| Formula | Symmetry | Theory | Result |
|---|---|---|---|
| Fe₃Ti₂Zr | P4/mmm, No. 123 | r2SCAN | unit cell volume 82.17 Å³; number of formula units Z 1 |
| Ag₂SrTe₂ | C2/c, No. 15 | HSE06 | unit cell volume (20 atoms) 634.8 Å³; volume per atom 31.74 Å³ |
| Cu₂Ge₂La | I4/mmm, No. 139 | SevenNet-0 (machine-learned potential) | unit cell volume (Z = 2) 183.7 Å³ |
| LiCuAsCl | Pmmn | PBEsol | unit cell volume 150.0 Å³; number of atoms in the cell 8; volume per atom 18.75 Å³ |
| In3GaO6 | R3 | PBEsol | unit cell volume (hexagonal axes) 358.3 Å³; number of atoms in the cell 30; volume per atom 11.94 Å³ |
| GeHg₂P₄Si | I4̄, No. 82 | PBEsol | unit cell volume (16 atoms) 344.2 Å³ |
| Pd2Ag2Zn | I4/mmm | HSEsol | unit cell volume (Z = 2) 150.9 Å³ |
| GaRh₃Sc₂ | R3̄m, No. 166 | r2SCAN | unit cell volume (hexagonal axes) 292.3 Å³; number of formula units Z 3 |
| CuInCl4 | P2/m | PET-OMAD-S+D3(BJ) (machine-learned potential) | unit cell volume (6 atoms) 126.5 Å³; volume per atom 21.09 Å³ |
| Cu₂Pd₂Ta | C2/m, No. 12 | r2SCAN | unit cell volume (Z = 2) 140.0 Å³; volume per atom 14.00 Å³ |
| HfMo₃O₆ | P1̄, No. 2 | r2SCAN | unit cell volume 474.0 Å³; number of atoms in the cell 40 |
| Mg₃N₆NbTa₂ | C2/m, No. 12 | r²SCAN+SOC | unit cell volume (Z = 2) 249.4 Å³; volume per atom 10.39 Å³ |
| Mg₃S₂Se | Cc, No. 9 | PET-OMAD-S+D3(BJ) (machine-learned potential) | unit cell volume (24 atoms) 550.8 Å³ |
| InMgPt₂ | Cmcm, No. 63 | WC | unit cell volume 267.7 Å³; number of formula units Z 4; volume per atom 16.73 Å³ |
| Ge₃InLa₂Pt₄ | P4̄m2, No. 115 | r2SCAN | unit cell volume 202.3 Å³; number of atoms in the cell 10 |
| CrI₆Tl₂ | Fm3̄m, No. 225 | r²SCAN+U+rVV10 | unit cell volume (36 atoms) 1308 Å³ |